Computed values

1. ScGa3O6 (space group Cm): DFT-PBEsol unit-cell volume (Z = 2) 211.8 Å³, volume per atom 10.59 Å³
2. PdCu2Ga (space group P4/mmm): SCAN cell volume (Z = 1) 51.46 Å³
3. NaAlH2 (space group Cmcm): WC unit-cell volume (16 atoms) 247.4 Å³
4. B3P2As (space group P3m1): GFN1-xTB (tight binding) volume of the conventional unit cell 73.95 Å³, number of formula units Z 1